With DFT-r2SCAN, we obtain for CuPt$_6$Ir (space group #139) a ΔE$_f$ of -0.02 eV/atom.